Mobile electrons in 4H-ZnS was studied in r2SCAN + spin-orbit coupling, where its Seebeck coefficient (1e+20 cm⁻³ doping, 600 K) equals -61 μV/K.

Within HSE06 + spin-orbit coupling, p-type carriers in alpha-BeSO4 (remark: The holes are so heavy that they may hop rather than move in bands, which the calculation assumes) is found to have a Seebeck coefficient (1e+18 cm⁻³ doping, 600 K) of 909 μV/K, a Seebeck coefficient (1e+19 cm⁻³ doping, 600 K) of 711 μV/K, a Seebeck coefficient (1e+20 cm⁻³ doping, 600 K) of 512 μV/K and a Seebeck coefficient (1e+21 cm⁻³ doping, 600 K) of 314 μV/K.

Within r2SCAN + spin-orbit coupling, p-type carriers in Ca3Cu2Zn2P4 in P-3m1 (remark: The undoped crystal's own electrons and holes change the coefficient by 10 μV/K or more up to 10¹⁸ per cm³ at 300 K, up to 10¹⁹ at 600 K and up to 10²⁰ at 900 K, and the second set's often at heavier doping and lower temperature too. Those values hang on the gap, and on giving electrons and holes the same relaxation time. r2SCAN usually makes a gap too narrow. HSE06 gives these bands a gap of 0.64 eV) is found to have a Seebeck coefficient (1e+18 cm⁻³ doping, 600 K) of 99 μV/K, a Seebeck coefficient (1e+19 cm⁻³ doping, 600 K) of 154 μV/K and a Seebeck coefficient (1e+20 cm⁻³ doping, 600 K) of 124 μV/K.

Mobile electrons in AgMg2InS4 in I-42m was studied in HSE06 + spin-orbit coupling, where its Seebeck coefficient (1e+18 cm⁻³ doping, 600 K) equals -402 μV/K, its Seebeck coefficient (1e+19 cm⁻³ doping, 600 K) equals -212 μV/K and its Seebeck coefficient (1e+20 cm⁻³ doping, 600 K) equals -71 μV/K.

P-type carriers in gamma-Y2Si2O7 in P21/c was studied in HSE06 + spin-orbit coupling, where its Seebeck coefficient (1e+18 cm⁻³ doping, 600 K) equals 772 μV/K, its Seebeck coefficient (1e+19 cm⁻³ doping, 600 K) equals 573 μV/K, its Seebeck coefficient (1e+20 cm⁻³ doping, 600 K) equals 377 μV/K and its Seebeck coefficient (1e+21 cm⁻³ doping, 600 K) equals 193 μV/K.

P-type carriers in K2NaGaAs2 in Ibam was studied in r2SCAN + spin-orbit coupling, where its Seebeck coefficient (1e+18 cm⁻³ doping, 600 K) equals 714 μV/K, its Seebeck coefficient (1e+19 cm⁻³ doping, 600 K) equals 516 μV/K, its Seebeck coefficient (1e+20 cm⁻³ doping, 600 K) equals 321 μV/K and its Seebeck coefficient (1e+21 cm⁻³ doping, 600 K) equals 144 μV/K.

Holes in K2CuVSe4 in Fddd was studied in HSE06 + spin-orbit coupling, where its Seebeck coefficient (1e+18 cm⁻³ doping, 600 K) equals 703 μV/K, its Seebeck coefficient (1e+19 cm⁻³ doping, 600 K) equals 505 μV/K, its Seebeck coefficient (1e+20 cm⁻³ doping, 600 K) equals 308 μV/K and its Seebeck coefficient (1e+21 cm⁻³ doping, 600 K) equals 132 μV/K.

P-type carriers in Ba5Hf4S13 in I4/mmm was studied in HSE06 + spin-orbit coupling, where its Seebeck coefficient (1e+18 cm⁻³ doping, 600 K) equals 719 μV/K, its Seebeck coefficient (1e+19 cm⁻³ doping, 600 K) equals 521 μV/K, its Seebeck coefficient (1e+20 cm⁻³ doping, 600 K) equals 323 μV/K and its Seebeck coefficient (1e+21 cm⁻³ doping, 600 K) equals 123 μV/K.

Within r2SCAN + spin-orbit coupling, p-type carriers in Rb2H7P3O9 in P-1 (remark: The holes are so heavy that they may hop rather than move in bands, which the calculation assumes) is found to have a Seebeck coefficient (1e+18 cm⁻³ doping, 600 K) of 804 μV/K, a Seebeck coefficient (1e+19 cm⁻³ doping, 600 K) of 605 μV/K, a Seebeck coefficient (1e+20 cm⁻³ doping, 600 K) of 407 μV/K and a Seebeck coefficient (1e+21 cm⁻³ doping, 600 K) of 206 μV/K.

Mobile electrons in Pb2ZrTiO6 in I4mm was studied in r2SCAN + spin-orbit coupling, where its Seebeck coefficient (1e+18 cm⁻³ doping, 600 K) equals -672 μV/K, its Seebeck coefficient (1e+19 cm⁻³ doping, 600 K) equals -474 μV/K, its Seebeck coefficient (1e+20 cm⁻³ doping, 600 K) equals -281 μV/K and its Seebeck coefficient (1e+21 cm⁻³ doping, 600 K) equals -105 μV/K.

Within r2SCAN + spin-orbit coupling, p-type carriers in CaNbF7 in P21/m is found to have a Seebeck coefficient (1e+18 cm⁻³ doping, 600 K) of 785 μV/K, a Seebeck coefficient (1e+19 cm⁻³ doping, 600 K) of 587 μV/K, a Seebeck coefficient (1e+20 cm⁻³ doping, 600 K) of 389 μV/K and a Seebeck coefficient (1e+21 cm⁻³ doping, 600 K) of 196 μV/K.

Within HSE06 + spin-orbit coupling, holes in WO2(SeO3) in Cc is found to have a Seebeck coefficient (1e+18 cm⁻³ doping, 600 K) of 707 μV/K, a Seebeck coefficient (1e+19 cm⁻³ doping, 600 K) of 509 μV/K, a Seebeck coefficient (1e+20 cm⁻³ doping, 600 K) of 312 μV/K and a Seebeck coefficient (1e+21 cm⁻³ doping, 600 K) of 126 μV/K.

P-type carriers in B2CS in I-42d was studied in r2SCAN + spin-orbit coupling, where its Seebeck coefficient (1e+18 cm⁻³ doping, 600 K) equals 569 μV/K, its Seebeck coefficient (1e+19 cm⁻³ doping, 600 K) equals 372 μV/K, its Seebeck coefficient (1e+20 cm⁻³ doping, 600 K) equals 189 μV/K and its Seebeck coefficient (1e+21 cm⁻³ doping, 600 K) equals 72 μV/K.

Within HSE06 + spin-orbit coupling, electrons in ThSiSe in I4/mmm is found to have a Seebeck coefficient (1e+19 cm⁻³ doping, 600 K) of 31 μV/K, a Seebeck coefficient (1e+20 cm⁻³ doping, 600 K) of 22 μV/K and a Seebeck coefficient (1e+21 cm⁻³ doping, 600 K) of -61 μV/K.

Holes in rock-salt YSb in Fm-3m was studied in r2SCAN + spin-orbit coupling (remark: The undoped crystal's own electrons and holes change the coefficient by 10 μV/K or more up to 10²¹ per cm³ at 300 K, up to 10²¹ at 600 K and up to 10²¹ at 900 K, and the second set's often at heavier doping and lower temperature too. Those values, of which some even have their sign reversed, hang on the overlap, and on giving electrons and holes the same relaxation time. r2SCAN can close a real gap. HSE06 gives these bands no gap), where its Seebeck coefficient (1e+18 cm⁻³ doping, 600 K) equals -16 μV/K, its Seebeck coefficient (1e+19 cm⁻³ doping, 600 K) equals -15 μV/K, its Seebeck coefficient (1e+20 cm⁻³ doping, 600 K) equals -14 μV/K and its Seebeck coefficient (1e+21 cm⁻³ doping, 600 K) equals 10 μV/K.

Within HSE06 + spin-orbit coupling, p-type carriers in Sr2WN3 in P-1 is found to have a Seebeck coefficient (1e+18 cm⁻³ doping, 600 K) of 763 μV/K, a Seebeck coefficient (1e+19 cm⁻³ doping, 600 K) of 564 μV/K, a Seebeck coefficient (1e+20 cm⁻³ doping, 600 K) of 366 μV/K and a Seebeck coefficient (1e+21 cm⁻³ doping, 600 K) of 164 μV/K.